Calculated properties

Hf2RuRh [Fm-3m], on the lattice of Ti2RuRh
functional: WC
density of states within about 0.2 eV of the Fermi level: 0.624 states/eV per atom
mean Fermi velocity: 4.695 10⁵ m/s